Computed values

TaGeAs [P4/nmm] was studied in r2SCAN, where its electrical resistivity at 300 K equals 51.9 uOhm cm.

Within r2SCAN, strontium magnesium antimonide (SrMg4Sb) [Cmcm] is found to have an electrical resistivity at 300 K of 18.4 uOhm cm.